First-principles data

Within r²SCAN, Cu₂AsS₃ in Cmc2₁ is found to have an elastic constant (C44) of 9.6 GPa, an elastic constant (C55) of 25.9 GPa and an elastic constant (C66) of 7.3 GPa.
Within r2SCAN+rVV10, C₅H₈N₂O in P1̄ is found to have an elastic constant (C11) of 25.5 GPa, an elastic constant (C12) of 6.2 GPa, an elastic constant (C13) of 9.4 GPa, an elastic constant (C22) of 24.7 GPa, an elastic constant (C23) of 12.4 GPa and an elastic constant (C33) of 34.2 GPa.
BaC₂O₄ in P1̄ was studied in r²SCAN, where its elastic constant (C24) equals 14.1 GPa, its elastic constant (C25) equals -11.1 GPa, its elastic constant (C26) equals 4.5 GPa, its elastic constant (C34) equals 21.8 GPa, its elastic constant (C35) equals -6.4 GPa and its elastic constant (C36) equals -2.7 GPa.
LaPO4 in P6222 was studied in r²SCAN, where its elastic constant (C11) equals 156 GPa, its elastic constant (C12) equals 58.9 GPa, its elastic constant (C13) equals 59.6 GPa, its elastic constant (C33) equals 225 GPa and its elastic constant (C44) equals 35.4 GPa.
Y₂Pd₃ZnGe₄ in P4̄m2 was studied in r²SCAN, where its elastic constant (C11) equals 155 GPa, its elastic constant (C12) equals 71.2 GPa, its elastic constant (C13) equals 112 GPa, its elastic constant (C33) equals 153 GPa, its elastic constant (C44) equals 37.0 GPa and its elastic constant (C66) equals 43.4 GPa.
Ti₂Co₃Si₂ in R3m was studied in r²SCAN, where its elastic constant (C11) equals 340 GPa, its elastic constant (C12) equals 149 GPa, its elastic constant (C13) equals 118 GPa, its elastic constant (C33) equals 346 GPa, its elastic constant (C44) equals 100 GPa and its elastic constant (C14) equals -19.2 GPa.
Ag₄AuZn₄ in I4/mmm was studied in r²SCAN, where its elastic constant (C11) equals 122 GPa, its elastic constant (C12) equals 107 GPa, its elastic constant (C13) equals 109 GPa, its elastic constant (C33) equals 108 GPa, its elastic constant (C44) equals 60.6 GPa and its elastic constant (C66) equals 52.1 GPa.
D03 Fe3Co in Fm-3m was studied in r²SCAN, where its elastic constant (C11) equals 300 GPa, its elastic constant (C12) equals 154 GPa and its elastic constant (C44) equals 124 GPa.
LuBiO4 in C2/c was studied in r²SCAN, where its elastic constant (C11) equals 273 GPa, its elastic constant (C12) equals 70.5 GPa, its elastic constant (C13) equals 166 GPa, its elastic constant (C22) equals 235 GPa, its elastic constant (C23) equals 84.1 GPa and its elastic constant (C33) equals 219 GPa.
Rh₂PtGe₄ in C2/m was studied in r²SCAN, where its elastic constant (C11) equals 317 GPa, its elastic constant (C12) equals 109 GPa, its elastic constant (C13) equals 102 GPa, its elastic constant (C22) equals 144 GPa, its elastic constant (C23) equals 118 GPa and its elastic constant (C33) equals 234 GPa.
Within r²SCAN, CeRh₂Si in Cmcm is found to have an elastic constant (C11) of 190 GPa, an elastic constant (C12) of 102 GPa, an elastic constant (C13) of 95.8 GPa, an elastic constant (C22) of 198 GPa, an elastic constant (C23) of 116 GPa and an elastic constant (C33) of 206 GPa.
C₂₆H₁₀F₂N₄Se₂ in P1̄ was studied in r2SCAN+rVV10, where its elastic constant (C45) equals 3.0 GPa, its elastic constant (C46) equals -1.5 GPa and its elastic constant (C56) equals -1.4 GPa.
MnTiO₃-II was studied in r2SCAN+U, where its elastic constant (C11) equals 319 GPa, its elastic constant (C12) equals 146 GPa, its elastic constant (C13) equals 105 GPa, its elastic constant (C33) equals 231 GPa, its elastic constant (C44) equals 66.4 GPa and its elastic constant (C14) equals 16.2 GPa.
Within r²SCAN, In12GaBi3 in P4/mmm (remark: elastically unstable) is found to have an elastic constant (C11) of 38.4 GPa, an elastic constant (C12) of 43.6 GPa, an elastic constant (C13) of 37.3 GPa, an elastic constant (C33) of 44.6 GPa, an elastic constant (C44) of 4.6 GPa and an elastic constant (C66) of 4.1 GPa.
Within r2SCAN+rVV10, LiAlP2S6 in C2/c is found to have an elastic constant (C44) of 7.5 GPa, an elastic constant (C55) of 8.8 GPa, an elastic constant (C66) of 33.2 GPa, an elastic constant (C15) of 1.5 GPa, an elastic constant (C25) of -1.5 GPa and an elastic constant (C35) of 0.2 GPa.
Ti₂NiPtGa₂ in P6̄m2 was studied in r²SCAN, where its elastic constant (C11) equals 308 GPa, its elastic constant (C12) equals 148 GPa, its elastic constant (C13) equals 99.3 GPa, its elastic constant (C33) equals 203 GPa and its elastic constant (C44) equals 48.4 GPa.